Simulation summary

crystal & symmetry & case & method & remark & result \\
\hline
cubic BaO$_3$Sn & - & - & r2SCAN & - & elastic constant C$_{11}$ 293 GPa; elastic constant C$_{12}$ 91.6 GPa; elastic constant C$_{44}$ 104 GPa \\
BFe$_2$O$_{12}$P$_3$ & No. 176 & - & r2SCAN+U & - & average on-site harmonic force constant for iron 268 N/m; average on-site harmonic force constant for boron 675 N/m; average on-site harmonic force constant for phosphorus 1002 N/m; average on-site harmonic force constant for oxygen 387 N/m \\
BeO$_6$Si$_2$Zn & No. 72 & - & r2SCAN shifted to the HSE06 gap & - & RI (long-wavelength limit) 1.56; high-frequency dielectric constant ε$_∞$ 2.45; optical constant n at 589 nm 1.58; birefringence in the long-wavelength limit 0.042; birefringence at 589 nm 0.044; ν$_d$ 76 \\
AgAu & No. 74 & (001) surface, 10.1 Å thick layer & r2SCAN & doubtful & work function 4.56 eV \\
MoN$_2$Ti & No. 59 & - & r2SCAN & - & formation energy from the elements -1.19 eV per atom \\
LaTaSi3 & P63/mmc & - & r2SCAN & - & K$_0$ 126 GPa \\
Mn$_2$Tm & No. 194 & - & r2SCAN & - & Tm 5d electron count per atom (filled states) 2.4; centroid of the occupied Tm 5d PDOS (E$_F$ = 0) -1.74 eV; Mn 3d electron count per atom (filled states) 5.5; centroid of the occupied Mn 3d PDOS (E$_F$ = 0) -3.22 eV \\
CaCu$_2$SSe$_3$Sn & No. 8 & - & PBEsol & - & lowest zone-center optical phonon frequency (negative if imaginary) 36.04 cm-1 \\
HfPt$_5$Sb & No. 123 & 121Sb Mössbauer spectrum & r2SCAN & - & chemical isomer shift of antimony with respect to InSb 1.88 mm/s; Sb quadrupole coupling constant 0.37 mm/s; electric field gradient V$_{zz}$ at Sb -0.85 ×10²¹ V/m²; Sb-site field-gradient asymmetry parameter 0.00 \\
CuNi$_5$ & No. 38 & - & r2SCAN & - & DOS at the Fermi level 1.26 per eV per atom \\
ScMgIr & P-62m & - & r2SCAN & - & Sc 3d electron count per atom (filled states) 1.8; centroid of the occupied Sc 3d PDOS (E$_F$ = 0) -2.47 eV; Ir 5d electron count per atom (filled states) 8.5; centroid of the occupied Ir 5d PDOS (E$_F$ = 0) -2.61 eV \\
Y2W2Si2C & C2/m & - & r2SCAN & - & Re ε$_r$ at 633 nm wavelength 5.7; Im(ε) at 633 nm 17 \\
HfS$_6$TaZr & No. 149 & - & rVV10 & - & lowest zone-center optical phonon frequency (negative if imaginary) 59.82 cm-1 \\
Y5Al2Bi2 & Cmce & - & r2SCAN & - & formation energy from the elements -0.76 eV per atom \\
Ca4SeTe3 & Cmmm & - & SevenNet-l3i5 (machine-learned potential) & - & lowest zone-center optical phonon frequency (negative if imaginary) 48.89 cm-1 \\
Sc2PdIn8 & P4/mmm & - & r2SCAN & - & spectral extent of optical hyperbolicity 0.00 eV; mean ε2 over 800–2500 nm (interband only, no Drude term) 44 \\
GaMg$_4$Pd$_3$ & No. 123 & - & r2SCAN & - & formation energy from the elements -0.59 eV per atom \\
C9H20Cl4N4O2Si & P21 & - & r2SCAN+rVV10 & - & N 2p electron count per atom (filled states) 3.1; normalized first moment of the occupied N 2p projected density of states about the VBM -4.33 eV; H 1s electron count per atom (filled states) 0.7; normalized first moment of the occupied H 1s projected density of states about the VBM -5.20 eV; Si 3p electron count per atom (filled states) 1.3; normalized first moment of the occupied Si 3p projected density of states about the VBM -4.91 eV \\
Ca$_2$Cu$_4$Ga$_2$La & No. 12 & - & r2SCAN & metallic, and in good metals electrons carry most of the heat & B/G 2.29; longitudinal sound velocity 4.30 km s⁻¹; transverse sound velocity 2.26 km s⁻¹; average sound velocity 2.53 km s⁻¹; T$_{Debye}$ 277 K; theoretical minimum κ$_L$ 0.66 W/(m K) \\
kyanite (Al2SiO5) & P-1 & Si on Al's site, site 2i at 0.04 0.32 0.3, in the growth that favours it most & r2SCAN with HSE06 band edges & - & ΔE$_f$(q = +1) with the Fermi energy at the VBM -3.13 eV; ΔE$_f$(q = -1) with the Fermi energy at the VBM 10.60 eV \\
La$_4$S$_{22}$Y$_{11}$ & No. 12 & - & r2SCAN+rVV10 & - & elongation of the equilibrium crystal shape 1.05; particle flatness (Wulff model) 1.018; relative area of the most exposed facet family in the Wulff construction 19 %; weighted surface energy γ̄ (Wulff shape) 0.91 J/m2; 5 nm particle formation energy -2.302 eV per atom; Wadell sphericity of the Wulff polyhedron 0.92 \\
N$_2$O$_4$ & No. 2 & electrons & HSE06+SOC & - & thermoelectric power (TEP) at 600 K with doping of 1e+18 per cubic centimetre -756 μV K⁻¹; thermoelectric power (TEP) at 600 K with doping of 1e+19 per cubic centimetre -558 μV K⁻¹; thermoelectric power (TEP) at 600 K with doping of 1e+20 per cubic centimetre -360 μV K⁻¹; thermoelectric power (TEP) at 600 K with doping of 1e+21 per cubic centimetre -169 μV K⁻¹ \\
4H-CSi & - & nitrogen–fluorine complex (NC–FC) & HSE06 & shallow levels aren't counted & lowest stable charge state -1 e \\
MnNiSi$_2$Y & No. 119 & - & r2SCAN+SOC & - & MAE/V -0.50 MJ/m³; anisotropy energy E$_{ani}$ -0.25 meV per magnetic atom; magnetic polarization J (spin only) 0.58 T \\
O$_{12}$PtSr$_4$Ti$_3$ & No. 83 & electrons & HSE06+SOC & - & thermoelectric power (TEP) at 600 K with doping of 1e+18 per cubic centimetre -557 μV K⁻¹; thermoelectric power (TEP) at 600 K with doping of 1e+19 per cubic centimetre -360 μV K⁻¹; thermoelectric power (TEP) at 600 K with doping of 1e+20 per cubic centimetre -171 μV K⁻¹; thermoelectric power (TEP) at 600 K with doping of 1e+21 per cubic centimetre -71 μV K⁻¹ \\
SeTeZn$_2$ & No. 8 & - & HSE12 & - & orientationally averaged effective hole mass (harmonic average) 0.394 mₑ; Hill shear modulus 10.16 GPa; isotropic Young's modulus in the Voigt–Reuss–Hill (VRH) scheme 27.96 GPa; Γ-point frequency of the computational cell's topmost phonon branch 234.1 cm-1; Poisson's ratio (Hill) 0.376; isotropic aggregate V$_P$ 3.347 km s⁻¹ \\
Cd$_3$Se$_4$TeZn$_2$ & No. 44 & (100) surface & r2SCAN+rVV10 & - & surface energy σ 0.43 J/m2 \\
BaLu$_2$O$_4$ & No. 63 & - & HSE06 & - & largest principal value of the lattice thermal conductivity tensor at room temperature (HSE06, phonon BTE) 9.27 W/(m K) \\
Mo$_2$N$_3$Ta & No. 155 & - & HSE12s & - & calculated E$_{gap}$ 0.00 eV \\
PbFePuO6 & P-31c & - & r2SCAN+U & - & mean atoms-in-molecules (AIM) charge on Pb 1.57 e; mean atoms-in-molecules (AIM) charge on Fe 1.91 e; mean atoms-in-molecules (AIM) charge on Pu 2.74 e; mean atoms-in-molecules (AIM) charge on O -1.04 e \\
AgF$_6$Ir & No. 119 & - & r2SCAN & - & magnetic moment 0.00 μB per atom \\
MoS$_8$Sn$_2$Zr & No. 12 & under uniaxial strain of +2.4% in the [100] direction, other dimensions fixed & PBEsol & - & D(E) averaged from about 0.4 eV below to about 0.4 eV above E$_F$ 0.468 states/eV per atom; E(ε) − E(0) 2.802 meV/atom; stress along the uniaxial loading direction (positive for tension) 1.881 GPa \\